Simulation summary

Task: estimate the DFT (r2SCAN) result for Co5Mn2V (I4/mmm, No. 139).
Answer: lightness (L*) 82, CIELAB red-green coordinate a* 2, CIE b* 0.00 and CIE 1976 a,b chroma 2

Task: estimate the DFT (r2SCAN) result for Ir3Ni2Mg3B (P-62m, No. 189).
Answer: lightness (L*) 78, CIELAB red-green coordinate a* 0.00, CIE b* 2 and CIE 1976 a,b chroma 2

Q: What does DFT (r2SCAN) give for Pd20Y3Ge6 (Fm-3m, No. 225)?
A: The lightness (L*) is 73, the CIELAB red-green coordinate a* is 6, the CIE b* is -2 and the CIE 1976 a,b chroma is 6.

Q: What does DFT (r2SCAN) give for Ag3Pd2Y (P6/mmm, No. 191)?
A: The lightness (L*) is 75, the CIELAB red-green coordinate a* is 5, the CIE b* is 0.00 and the CIE 1976 a,b chroma is 5.

Task: estimate the DFT (r2SCAN) result for Al5GaY6 (Cmmm, No. 65).
Answer: lightness (L*) 83, CIELAB red-green coordinate a* -1, CIE b* 2 and CIE 1976 a,b chroma 2

Task: estimate the DFT (r2SCAN) result for C38-type AlMnGe.
Answer: lightness (L*) 74, CIELAB red-green coordinate a* -1, CIE b* 1 and CIE 1976 a,b chroma 1

Task: estimate the DFT (r2SCAN) result for Au5Pd6Te (Immm, No. 71).
Answer: lightness (L*) 80, CIELAB red-green coordinate a* 0.00, CIE b* 6 and CIE 1976 a,b chroma 6

Q: What does DFT (r2SCAN) give for Al2Ga2ScLa (P-3m1, No. 164)?
A: The lightness (L*) is 79, the CIELAB red-green coordinate a* is -1, the CIE b* is 2 and the CIE 1976 a,b chroma is 2.

Q: What does DFT (r2SCAN) give for Ga3Co3Ge (R-3m, No. 166)?
A: The lightness (L*) is 74, the CIELAB red-green coordinate a* is 1, the CIE b* is 17 and the CIE 1976 a,b chroma is 17.

Q: What does DFT (r2SCAN) give for Zn2Au6Cu (P4_2/mnm, No. 136)?
A: The lightness (L*) is 88, the CIELAB red-green coordinate a* is 6, the CIE b* is 17 and the CIE 1976 a,b chroma is 18.

Q: What does r2SCAN+rVV10 give for AlY3Se2 (Immm, No. 71)?
A: The lightness (L*) is 70, the CIELAB red-green coordinate a* is 1, the CIE b* is 5 and the CIE 1976 a,b chroma is 5.

Q: What does DFT (r2SCAN) give for PtNi2Sc4 (R-3m, No. 166)?
A: The lightness (L*) is 72, the CIELAB red-green coordinate a* is 1, the CIE b* is 3 and the CIE 1976 a,b chroma is 3.

Task: estimate the DFT (r2SCAN) result for CsCl-type PdCa.
Answer: lightness (L*) 85, CIELAB red-green coordinate a* 1, CIE b* 18 and CIE 1976 a,b chroma 18

Q: What does DFT (r2SCAN) give for IrCo2Sb6 (P-31m, No. 162)?
A: The lightness (L*) is 78, the CIELAB red-green coordinate a* is -2, the CIE b* is -5 and the CIE 1976 a,b chroma is 6.

Q: What does DFT (r2SCAN) give for CaIrGe (P4/nmm)?
A: The lightness (L*) is 74, the CIELAB red-green coordinate a* is -3, the CIE b* is 10 and the CIE 1976 a,b chroma is 11.

Task: estimate the DFT (r2SCAN) result for Pt5RhY2 (Pbam, No. 55).
Answer: lightness (L*) 78, CIELAB red-green coordinate a* -5, CIE b* -9 and CIE 1976 a,b chroma 11